Computed values

NaInS2 (R-3m) | PET-OMAD-S (machine-learned potential) | entropy at 298.15 K: 129.64 J/(mol K)
In2PAs (P3m1) | PBEsol | entropy at 298.15 K: 143.80 J/(mol K)
O3-NaScO2 (R-3m) | PBEsol | entropy at 298.15 K: 73.04 J/(mol K)
BAlPSb (P3m1) | PBEsol | entropy at 298.15 K: 86.88 J/(mol K)
LiNbO3 (P6_3) | PBEsol | entropy at 298.15 K: 81.80 J/(mol K); vs measured: LiNbO3 (hexagonal, R3c): standard entropy 85.4 J/(mol K) (298 K)
ordered GaP0.5Sb0.5 (P-4m2) | PET-OMAD-S (machine-learned potential) | entropy at 298.15 K: 66.08 J/(mol K)
D022 NbNi3 | PET-OMAD-S (machine-learned potential) | entropy at 298.15 K: 114.20 J/(mol K)
RbLaO2 (R-3m) | PET-OMAD-S (machine-learned potential) | entropy at 298.15 K: 128.76 J/(mol K)
NaTlO2 (R-3m) | PBEsol | entropy at 298.15 K: 106.68 J/(mol K)
ordered Mg0.5Zn0.5O (R-3m) | PBEsol | entropy at 298.15 K: 37.08 J/(mol K)
ScAu2 (I4/mmm) | PET-OMAD-S (machine-learned potential) | entropy at 298.15 K: 122.13 J/(mol K)
ordered Cd0.5Mg0.5Te (P3m1) | PBEsol | entropy at 298.15 K: 86.98 J/(mol K)
CaCd2As2 (P-3m1) | PBEsol | entropy at 298.15 K: 200.60 J/(mol K)
ordered In0.5Al0.5N (P3m1) | PBEsol | entropy at 298.15 K: 33.90 J/(mol K)
GaBSb2 (P-4m2) | PET-OMAD-S (machine-learned potential) | entropy at 298.15 K: 122.16 J/(mol K)
Pb2MgS3 (P-3m1) | PET-OMAD-S (machine-learned potential) | entropy at 298.15 K: 230.16 J/(mol K)